r2SCAN + SOC run on La2OSe2 (#14) finished: valence-band spin splitting Δv = 0.00 meV, VB spin-splitting coefficient α = 0.00 eV Å, SOC-induced conduction-band spin splitting = 0.00 meV, linear spin-splitting coefficient of the conduction band = 0.00 eV Å
r2SCAN + SOC run on LiTiCoSn (F-43m) finished: valence-band spin splitting Δv = 0.00 meV, SOC-induced conduction-band spin splitting = 5 meV, linear spin-splitting coefficient of the conduction band = 0.07 eV Å
r2SCAN + SOC run on C8H5MnO3 (#14) finished: valence-band spin splitting Δv = 0.00 meV, VB spin-splitting coefficient α = 0.00 eV Å, SOC-induced conduction-band spin splitting = 0.00 meV, linear spin-splitting coefficient of the conduction band = 0.00 eV Å
r2SCAN + SOC run on C2H8N8O6Sr (#15) finished: valence-band spin splitting Δv = 0.00 meV, VB spin-splitting coefficient α = 0.00 eV Å, SOC-induced conduction-band spin splitting = 0.00 meV, linear spin-splitting coefficient of the conduction band = 0.00 eV Å
r2SCAN + SOC run on Y4Ti3SnO14 (#166) finished: valence-band spin splitting Δv = 0.00 meV, VB spin-splitting coefficient α = 0.00 eV Å, SOC-induced conduction-band spin splitting = 0.00 meV, linear spin-splitting coefficient of the conduction band = 0.00 eV Å
r2SCAN + SOC run on IrSBr (#59) finished: valence-band spin splitting Δv = 0.00 meV, VB spin-splitting coefficient α = 0.00 eV Å, SOC-induced conduction-band spin splitting = 0.00 meV, linear spin-splitting coefficient of the conduction band = 0.00 eV Å
r2SCAN + SOC run on CuScSnS4 (Imma) finished: valence-band spin splitting Δv = 0.00 meV, VB spin-splitting coefficient α = 0.00 eV Å, SOC-induced conduction-band spin splitting = 0.00 meV, linear spin-splitting coefficient of the conduction band = 0.00 eV Å
r2SCAN + SOC run on Ca2AgTaO6 (#11) finished: valence-band spin splitting Δv = 0.00 meV, VB spin-splitting coefficient α = 0.00 eV Å, SOC-induced conduction-band spin splitting = 0.00 meV, linear spin-splitting coefficient of the conduction band = 0.00 eV Å